Simulation summary

According to r²SCAN, CuRb$_2$ClF$_3$ (space group Aea2, no. 41) has a conventional cell volume (Z = 4) of 579.6 Å³.
At the MACE-MPA-0 (machine-learned potential) level, Lu4Ti2MgZnN2 (space group I4/mmm) shows a conventional cell volume of 367.7 Å³ and a number of atoms in the cell of 20.